Calculations on Sc2GeBr2 [R-3m, #166] (600 K) with r2SCAN+rVV10 yield a median speed of heat-carrying phonons along the highest-κ direction of 1.9 km/s and a median heat-carrier lifetime in the most thermally conductive direction of 6.5 ps.